| Crystal | Symmetry | Case | Theory | Sommerfeld coefficient γ [mJ/(mol K²)] |
|---|---|---|---|---|
| Ta$_{2}$PdAuAl$_{2}$ | C2/m | - | PBEsol+DMFT | 8.718 |
| PtPdHgIn | Pmmm | - | PBEsol+DMFT | 3.584 |
| RuCuO3 | R-3 | on the lattice of FeCuO3 | PBEsol+DMFT | 13.600 |
| CdV$_{2}$S$_{6}$ | C2/m | in the MnV$_{2}$S$_{6}$ lattice | PBEsol+DMFT | 11.601 |
| TiCoCuAl | Pmmm | - | PBEsol+DMFT | 10.120 |
| Ti5W4 | I4/mmm | - | PBEsol+DMFT | 34.515 |
| LaCo$_{2}$ | P6/mmm | - | PBEsol+DMFT | 35.31 |
| ZrTiPd | I4mm | (100) surface, 7.9 Å film | PBEsol+DMFT | 8.109 |
| VW$_{3}$Se$_{8}$ | Pmm2 | - | PBEsol+DMFT | 9.04 |
| CoPt | P-3m1 | +1% biaxial strain parallel to (0001), zero out-of-plane strain | PBEsol+DMFT | 50.12 |
| ε-Ti$_{2}$N | - | (100) biaxial strain, ε = -1.2% | PBEsol+DMFT | 4.398 |
| Y$_{3}$CoAl$_{3}$Sn$_{2}$ | P-62m | - | PBEsol+DMFT | 7.749 |
| CoNi4Ru3 | Cmm2 | - | PBEsol+DMFT | 43.160 |
| Ga$_{2}$RuIr | Fm-3m | - | PBEsol+DMFT | 2.680 |
| La$_{2}$NiLiSn$_{4}$ | Amm2 | in the La$_{2}$NiLiGe$_{4}$ lattice | PBEsol+DMFT | 6.728 |
| Ni$_{3}$GaTe$_{2}$ | P6$_{3}$/mmc | two-dimensional (2D) nanosheet, thickness of 4 layers | PBEsol+DMFT | 10.668 |
| SrCo2Sb2 | I4/mmm | (101) surface, 8.0 Å film | PBEsol+DMFT | 42.895 |
| MoTiSe$_{2}$Te$_{2}$ | P2/m | - | PBEsol+DMFT | 12.768 |
| Sc$_{3}$VFe$_{4}$ | R-3m | - | PBEsol+DMFT | 59.184 |
| V$_{5}$Cr | Cmmm | - | PBEsol+DMFT | 28.296 |
| WC-type MoN | - | under +2.4% shear between [11-20] and [0001] | PBEsol+DMFT | 3.040 |
| Ti$_{3}$Mn$_{2}$Fe | P4/mmm | - | PBEsol+DMFT | 13.752 |
| Nb4CuSn | I422 | - | PBEsol+DMFT | 11.982 |
| TiMn2Ga | Fm-3m | -2.4% biaxial strain in the (001) plane | PBEsol+DMFT | 60.08 |
| Pt$_{3}$MoSe$_{2}$Te$_{6}$ | P3m1 | - | PBEsol+DMFT | 11.14 |
| Pt$_{2}$Ni$_{5}$ | C2/m | - | PBEsol+DMFT | 74.13 |
| V$_{3}$Rh$_{5}$ | Amm2 | - | PBEsol+DMFT | 26.704 |
| Ir$_{3}$Co$_{4}$Pt | P4mm | - | PBEsol+DMFT | 100.56 |
| V$_{5}$MoSi$_{2}$ | P-4m2 | - | PBEsol+DMFT | 36.784 |
| PdCuPTe$_{2}$ | Cmc2$_{1}$ | - | PBEsol+DMFT | 4.650 |
| Co$_{3}$Ni | P-6m2 | - | PBEsol+DMFT | 54.12 |
| NbPSe | P4/nmm | - | PBEsol+DMFT | 3.981 |